{"formula": "F7 Sn1 Y1", "sg": "No. 4", "xc": "r2SCAN", "effective mass mn* for electrons 3° away from [101̄] [m_0]": 0.79, "electron effective mass along [010] [m_0]": 0.82, "effective mass mn* for electrons 15° away from [101] [m_0]": 0.95}
{"formula": "Ac1 K2 Sc1 Te4", "sg": "No. 10", "xc": "r²SCAN+rVV10", "electron effective mass along [010] [m_0]": 0.48, "me* (⊥ bc) [m_0]": 0.85, "conduction-band effective mass along c [m_0]": 1.6}
{"formula": "Hg3 S4 Tl2", "sg": "No. 15", "xc": "r²SCAN+rVV10", "electron effective mass along [101] [m_0]": 0.30, "effective mass mn* for electrons 8° away from [101̄] [m_0]": 0.37, "electron effective mass along [010] [m_0]": 0.43}
{"formula": "Am3 Br1 O4", "sg": "No. 63", "xc": "r2SCAN", "electron effective mass along the a axis [m_0]": 3.1, "conduction-band effective mass along c [m_0]": 4.2, "electron effective mass along [010] [m_0]": 47}
{"formula": "Li4Mo5O17", "sg": "P-1", "xc": "r2SCAN", "conduction-band effective mass 23° off the ac-plane normal [m_0]": 35, "electron effective mass at 9° from the c axis [m_0]": 48}
{"formula": "RaLuAgS3", "sg": "C2/m", "xc": "r2SCAN", "electron effective mass along [010] [m_0]": 0.33, "electron effective mass at 2° from the c axis [m_0]": 0.41, "mn* at 2° to the bc-plane normal [m_0]": 1.1}
{"formula": "Dy2 Ge1 O5", "sg": "No. 15", "xc": "r2SCAN", "mn* at 16° to the bc-plane normal [m_0]": 0.42, "electron effective mass along [010] [m_0]": 0.46, "electron effective mass at 16° from the c axis [m_0]": 0.49}
{"formula": "C₉H₆FNO₃S", "sg": "No. 2", "xc": "r²SCAN+rVV10", "effective mass mn* for electrons 5° away from [11̄1̄] [m_0]": 3.5, "effective mass mn* for electrons 24° away from [011̄] [m_0]": 5.8, "electron m* at 8° relative to the a axis [m_0]": 7.9}
{"formula": "LaAcO2(O2)", "sg": "Cm", "xc": "r2SCAN", "effective mass mn* for electrons 2° away from [101̄] [m_0]": 0.74, "electron effective mass along [010] [m_0]": 0.80, "effective mass mn* for electrons 3° away from [101] [m_0]": 7.1}
{"formula": "K2TlRuCl6", "sg": "P-1", "xc": "r²SCAN+rVV10", "electron effective mass along [111̄] [m_0]": 0.91, "effective mass mn* for electrons 8° away from [11̄1] [m_0]": 3.5}
{"formula": "Fe1 O8 Pu1 Tl2", "sg": "No. 2", "xc": "r2SCAN", "effective mass mn* for electrons 18° away from [11̄1̄] [m_0]": 0.33, "effective mass mn* for electrons 9° away from [011̄] [m_0]": 0.48, "effective mass mn* for electrons 20° away from [110] [m_0]": 1.8}
{"formula": "H6 N1 O2 P1", "sg": "No. 67", "xc": "r²SCAN+rVV10", "electron effective mass along the a axis [m_0]": 0.35, "electron effective mass along [010] [m_0]": 2.6, "conduction-band effective mass along c [m_0]": 3.5}
{"formula": "Br2 Cs2 I4 Nb1", "sg": "No. 139", "xc": "r²SCAN+rVV10", "effective mass of electrons in the (001) plane [m_0]": 2.0, "conduction-band effective mass along c [m_0]": 1.3}
{"formula": "C₁₀H₇Cu₃I₂N₂S", "sg": "No. 12", "xc": "r²SCAN+rVV10", "electron effective mass along [101̄] [m_0]": 1.9, "effective mass mn* for electrons 2° away from [101] [m_0]": 8.8, "electron effective mass along [010] [m_0]": 9.8}
{"formula": "α-BeH₂", "sg": "No. 72", "xc": "r2SCAN", "electron effective mass along the a axis [m_0]": 0.25, "conduction-band effective mass along c [m_0]": 1.3, "electron effective mass along [010] [m_0]": 1.5}
{"formula": "F8 In1 Mo1 Na2", "sg": "No. 65", "xc": "r²SCAN+U", "conduction-band effective mass along c [m_0]": 0.67, "electron effective mass along the a axis [m_0]": 0.79, "electron effective mass along [010] [m_0]": 0.90}
{"formula": "As1 Bi1 Br2 Ca4", "sg": "No. 10", "xc": "r²SCAN+rVV10", "electron effective mass along [010] [m_0]": 0.29, "effective mass mn* for electrons 5° away from [101] [m_0]": 0.45, "effective mass mn* for electrons 6° away from [101̄] [m_0]": 0.63}
{"formula": "Br2 Cl2 Pt1", "sg": "No. 65", "xc": "r²SCAN+rVV10", "conduction-band effective mass along c [m_0]": 0.45, "electron effective mass along [010] [m_0]": 0.73, "electron effective mass along the a axis [m_0]": 0.76}
{"formula": "Ba2 N3 Ta1", "sg": "No. 63", "xc": "r2SCAN", "electron effective mass along the a axis [m_0]": 0.55, "conduction-band effective mass along c [m_0]": 0.70, "electron effective mass along [010] [m_0]": 0.88}
{"formula": "Ge2 O8 Ra3 Zn1", "sg": "No. 164", "xc": "r2SCAN", "effective mass of electrons in the (001) plane [m_0]": 0.32, "conduction-band effective mass along c [m_0]": 0.35}
{"formula": "Ba1 Mo2 O16 P4", "sg": "No. 14", "xc": "r²SCAN+U", "electron effective mass along [010] [m_0]": 44}
{"formula": "Al2 Se1 Te3 Zn1", "sg": "No. 1", "xc": "r²SCAN+rVV10", "electron effective mass along [110] [m_0]": 0.17, "electron mass 16° off the ab-plane normal [m_0]": 0.24, "effective mass mn* for electrons 16° away from [11̄0] [m_0]": 0.39}
{"formula": "Ag3 F6 Ir1", "sg": "No. 14", "xc": "r2SCAN", "electron effective mass along [010] [m_0]": 0.48, "me* (⊥ bc) [m_0]": 0.52, "conduction-band effective mass along c [m_0]": 0.56}
{"formula": "Ba1 S3 Zr1", "sg": "No. 12", "xc": "r²SCAN+rVV10", "electron mass 13° off the ab-plane normal [m_0]": 0.23, "electron effective mass along [010] [m_0]": 0.29, "electron m* at 13° relative to the a axis [m_0]": 0.62}
{"formula": "CsScInCl6", "sg": "P312", "xc": "r²SCAN+rVV10", "effective mass of electrons in the (001) plane [m_0]": 8.0}
{"formula": "Ca1 Cl8 Ge3", "sg": "No. 8", "xc": "r²SCAN+rVV10", "electron effective mass along [010] [m_0]": 0.15, "effective mass mn* for electrons 20° away from [101̄] [m_0]": 18, "effective mass mn* for electrons 14° away from [101] [m_0]": 20}
{"formula": "Na2SnS2F2", "sg": "C2/m", "xc": "r2SCAN", "electron effective mass along [010] [m_0]": 0.47, "conduction-band effective mass along c [m_0]": 1.1, "me* (⊥ bc) [m_0]": 25}
{"formula": "Ga1 I1 O6 Pb1", "sg": "No. 149", "xc": "r2SCAN", "effective mass of electrons in the (001) plane [m_0]": 0.57, "conduction-band effective mass along c [m_0]": 0.52}
{"formula": "Cl8 K1 Pu2 Rb1", "sg": "No. 10", "xc": "r²SCAN+rVV10", "electron effective mass along [010] [m_0]": 29}
{"formula": "Cu1 K1 Pu1 Te3", "sg": "No. 63", "xc": "r²SCAN+rVV10", "electron effective mass along the a axis [m_0]": 3.5, "conduction-band effective mass along c [m_0]": 6.4}
{"formula": "GeP2S6", "sg": "R3", "xc": "r²SCAN+rVV10", "effective mass of electrons in the (001) plane [m_0]": 0.44, "conduction-band effective mass along c [m_0]": 0.59}
{"formula": "K5OIBr2", "sg": "Immm", "xc": "r²SCAN+rVV10", "electron effective mass along the a axis [m_0]": 0.37, "electron effective mass along [010] [m_0]": 0.41, "conduction-band effective mass along c [m_0]": 0.42}